Calculated properties

InZn3Y2 [Fmmm, orthorhombic] | r2SCAN | interband contribution to ε_2 at 0.5 eV: 59 | interband contribution to ε_2 at 0.75 eV: 32 | interband contribution to ε_2 at 1 eV: 16 | interband contribution to ε_2 at 1.25 eV: 21 | interband contribution to ε_2 at 1.5 eV: 21 | interband contribution to ε_2 at 2 eV: 10